Calculated properties

| Formula | Symmetry | Theory | Result |
|---|---|---|---|
| WPt2Ni | Pmmm | PET-OMat-S (machine-learned potential) | conventional cell volume (4 atoms) 57.75 Å³ |
| Zn3MnTe4 | P-43m | r²SCAN+rVV10 | conventional cell volume 231.2 Å³; number of formula units Z 1 |
| Ba6RhF | C2/m | r²SCAN+rVV10 | conventional cell volume (Z = 2) 724.8 Å³ |
| Cu5MoRe3Te16 | P-42m | r²SCAN | conventional cell volume 780.8 Å³; number of formula units Z 1 |
| Cu3NiAl6 | Amm2 | GGA-PBEsol | conventional cell volume 269.5 Å³; number of atoms in the cell 20; volume per atom 13.47 Å³ |
| KRbTl2O2 | Cm | PBEsol+D3 | conventional cell volume 284.6 Å³; number of atoms in the cell 12; volume per atom 23.72 Å³ |
| SiGe | Pm | PET-OMat-S (machine-learned potential) | conventional cell volume 175.6 Å³; number of atoms in the cell 8 |
| NaCl-type SrTe | - | MACE-MPA-0 (machine-learned potential) | conventional cell volume 303.0 Å³; number of formula units Z 4 |